PET-OMAD-S (machine-learned potential) gives In4NP3 in R3m a cell volume V (hexagonal axes, Z = 3) of 547.2 Å³.

PET-OMat-S (machine-learned potential) predicts that trigonal Co₄SrBaO₈ in P3̄1m, no. 162 (remark: not the ground state) has a cell volume V of 210.4 Å³ and a number of atoms in the cell of 14.

r2SCAN meta-GGA predicts that rhombohedral AlIn₄P₂Sb₃ in R3m, no. 160 has a cell volume V (hexagonal axes, 30 atoms) of 903.1 Å³.

optB86b-vdW gives monoclinic TeBr in C2/m, no. 12 a cell volume V of 524.5 Å³ and a number of atoms in the cell of 16.

r2SCAN+D4 predicts that rhombohedral HfY₄N₃Cl₄ in R3̄m, no. 166 has a cell volume V (hexagonal axes, Z = 3) of 673.6 Å³.

MACE-MPA-0 (machine-learned potential) gives hexagonal LiNaO in P6₃/mmc, no. 194 a cell volume V of 66.11 Å³, a number of atoms in the cell of 6 and a volume per atom of 11.02 Å³.

DFT (PBEsol) gives hexagonal Nb₂ScB₆ in P6/mmm, no. 191 a cell volume V of 82.74 Å³ and a number of formula units Z of 1.

HSE06+D3(BJ) gives monoclinic BiSb₃Se₆ in Pm, no. 6 a cell volume V of 260.2 Å³ and a number of formula units Z of 1.

DFT (PBEsol) predicts that orthorhombic FeB₄ in Pnnm, no. 58 has a cell volume V (10 atoms) of 70.38 Å³ and a volume per atom of 7.038 Å³.

r2SCAN+rVV10 predicts that monoclinic PtAg₃SbTe₄ in P2₁/c, no. 14 has a cell volume V of 900.4 Å³ and a number of atoms in the cell of 36.

r2SCAN+U gives rhombohedral TiMgLiSbO₆ in R3, no. 146 a cell volume V (hexagonal axes) of 320.7 Å³ and a number of atoms in the cell of 30.

r2SCAN meta-GGA gives Zr3Si in Pm-3m a cell volume V of 79.80 Å³ and a number of formula units Z of 1.

r2SCAN meta-GGA gives trigonal Nb₃CaBa₂O₉ in P3̄m1, no. 164 a cell volume V (Z = 1) of 201.6 Å³ and a volume per atom of 13.44 Å³.

r2SCAN meta-GGA predicts that Cs4CuGe2O7 in P-1 has a cell volume V of 308.7 Å³ and a number of atoms in the cell of 14.

r2SCAN meta-GGA gives tetragonal LiB₃O₅ in I4̄2d, no. 122 a cell volume V of 927.4 Å³, a number of formula units Z of 8 and a volume per atom of 12.88 Å³.

r2SCAN meta-GGA predicts that Ag4Ni in Fmmm has a cell volume V (20 atoms) of 316.6 Å³.